Simulation summary

crystal, symmetry, system, theory, result
SrMg2(PO4)2, P-3, -, r2SCAN, nearest-neighbour P–O distance 1.51 angstrom; nearest-neighbour Mg–O distance 1.89 angstrom; nearest-neighbour Sr–O distance 2.57 angstrom
MgCr5S8, I-4m2, -, r2SCAN, net spin moment 1.14 μ_B/atom
Y6Co4NiPd, I4/mmm, under uniaxial strain of +1.2% in the [100] direction, r2SCAN, frequency of the lowest Γ-point optical mode (negative values denote imaginary frequencies) 67.18 cm^-1
YHSe, P-6m2, -, r2SCAN, 11 component of the elastic stiffness tensor in Voigt notation 179 GPa; 12 component of the elastic stiffness tensor in Voigt notation 50.3 GPa; 13 component of the elastic stiffness tensor in Voigt notation 34.4 GPa; 33 component of the elastic stiffness tensor in Voigt notation 190 GPa; 44 component of the elastic stiffness tensor in Voigt notation 64.6 GPa
BN on PtSeTe, -, -, r2SCAN+rVV10 with HSE06 band edges, Ec(BN) - Ec(PtSeTe) 2.53 eV
Mg8In2Ga3, Cmmm, -, r2SCAN, mean Bader basin volume V_Bader of Mg 8.6 Å³; mean Bader basin volume V_Bader of In 54.3 Å³; mean Bader basin volume V_Bader of Ga 40.3 Å³
L12 CoPd3, -, -, PBEsol, frequency of the lowest Γ-point optical mode (negative values denote imaginary frequencies) 145.2 cm^-1
KClO4, Pnma, -, r2SCAN, 44 component of the elastic stiffness tensor in Voigt notation 6.2 GPa; 55 component of the elastic stiffness tensor in Voigt notation 12.2 GPa; 66 component of the elastic stiffness tensor in Voigt notation 11.8 GPa
Y3Lu3Ta2O14, C2, "+3.6% shear, axes [010] and [001]", PBEsol, electron band mass 1.11 m₀
Ga3Al3N4As2, P3m1, "neutral Ga vacancy defect (next to 4 N), simulation box of 36 atoms", HSE06, electronic density of states near the Fermi level (within about 0.4 eV) 0.077 states/eV per atom
Ca3Sn4Te8, C2/m, -, r2SCAN+rVV10, nearest-neighbour Sn–Te distance 3.03 angstrom; nearest-neighbour Ca–Te distance 3.13 angstrom
FeTe, P63/mmc, -, AM05, net spin moment 0.70 μ_B/atom
Co2Pt2Ni3, Cm, -, PBEsol+DMFT, largest long-lived d-shell local moment in the paramagnetic state 1.393 μ_B; maximum instantaneous local moment of a d shell 1.827 μ_B; effective mass enhancement 2.795
GdNb2O6, P-1, 155Gd Mössbauer spectrum, r2SCAN, Gd Mössbauer isomer shift with respect to a source in SmPd3 0.58 mm/s; quadrupole coupling eQV_zz at the Gd site 7.31 mm/s; Vzz at the Gd nucleus 16.6 ×10²¹ V/m²; gadolinium electric field gradient (EFG) asymmetry parameter 0.76
Rb4Fe2O5, C2/c, -, r2SCAN+U, modulus of elasticity in shear 15.8 GPa; modulus of elasticity 41.8 GPa; Poisson's ratio 0.32; density 4.04 g/cm^3; inverse volume compressibility 39.2 GPa; universal elastic anisotropy index 1.8
Heusler Fe2VGa, -, -, r2SCAN, wavelength at the reflectance minimum 630 nm; reflectivity at the dip wavelength 51 %
Ba2MgAg3In4, P-4m2, -, r2SCAN, 11 component of the elastic stiffness tensor in Voigt notation 63.6 GPa; 12 component of the elastic stiffness tensor in Voigt notation 28.3 GPa; 13 component of the elastic stiffness tensor in Voigt notation 41.3 GPa; 33 component of the elastic stiffness tensor in Voigt notation 60.8 GPa; 44 component of the elastic stiffness tensor in Voigt notation 21.1 GPa; 66 component of the elastic stiffness tensor in Voigt notation 14.9 GPa
TeSe, P1, evaluated at temperature T = 300 K, r2SCAN+rVV10, κL ∥ a (within one 100 nm grain) 1.0 W m⁻¹ K⁻¹; κL along b in a single 100 nm grain 0.90 W m⁻¹ K⁻¹; κL ∥ c (within one 100 nm grain) 1.8 W m⁻¹ K⁻¹
Sc2TeSe, R3m, -, r2SCAN, K0 78 GPa
FeCo2Pt4Ni, P2/m, +1% (100) biaxial strain, PBEsol, net spin moment 1.09 μ_B/atom
Na4Cd2Si3O10, C2/c, at 300 K, r2SCAN, phonon frequency below which 50% of the heat is carried for a grain size of 100 nm 58 cm^-1; phonon frequency below which 90% of the heat is carried for a grain size of 100 nm 189 cm^-1
CrNi5, P-62m, -, PBEsol, net spin moment 0.13 μ_B/atom
Sc7Al, Fm-3m, -, r2SCAN, 11 component of the elastic stiffness tensor in Voigt notation 81.3 GPa; 12 component of the elastic stiffness tensor in Voigt notation 48.1 GPa; 44 component of the elastic stiffness tensor in Voigt notation 54.1 GPa
C12H22IPSi, P21, -, r2SCAN+rVV10, E above hull 72 meV atom⁻¹; E_coh per atom 4.31 eV atom⁻¹; density 1.55 g/cm^3; spin-orbit-corrected formation energy per atom -0.158 eV atom⁻¹
Ca5SbP2, I4/mcm, "neutral Sb-on-Ca antisite (3-fold site), 32-atom cell, from the pure elements", r2SCAN, formation enthalpy 1.89 eV
Nb2WMo6, C2/m, -, r2SCAN, ρλ product along the least favorable axis 8.43 ×10⁻¹⁶ Ω m²
C10H16O5, P-1, -, r2SCAN, r2SCAN band gap without spin-orbit coupling 4.55 eV
Pd5Sb, C2/m, -, r2SCAN, lightness (L*) 81; CIE 1976 a* coordinate 1; colour coordinate b* 6; C* value in CIELAB color space 6
YCo3Sn2, P6/mmm, -, r2SCAN, unscreened intraband plasma energy 2.74 eV; minimum unscreened plasma energy over polarizations 2.36 eV; lowest plasmon frequency 14.98 eV; solar energy absorption of an opaque layer 46 %; VLT (10 nm film) 27 %; width of the hyperbolic frequency range 0.00 eV
trigonal antimony triiodide, -, -, r2SCAN+rVV10, "ω_max 180 cm^-1; ωLO,max at Γ 180 cm^-1; average phonon frequency ⟨ω⟩ 77 cm^-1; ΘD from the first moment of the phonon DOS 149 K; maximum phonon gap 0 cm^-1; zero-point vibrational energy 14.4 meV atom⁻¹"
YbSnI4, P2/m, -, r2SCAN+rVV10, heat of formation -1.14 eV atom⁻¹
lithium orthothioborate, Pnma, substitutional Be impurity at the B site, r2SCAN with HSE06 band edges, "zero-phonon line energy E_ZPL for capture of an electron by the defect with charge 0 2.79 eV; Franck-Condon shift dFC for capture of an electron by a center of charge 0 1.06 eV; average phonon energy for electron capture in charge state 0 43 meV; lower-bound estimate of the Huang–Rhys parameter S for electron trapping in charge state 0 24.9; configuration-coordinate crossing-point barrier for electron capture by the 0 charge state 0.70 eV; Eem (radiative e⁻ capture, initial charge 0) 1.73 eV"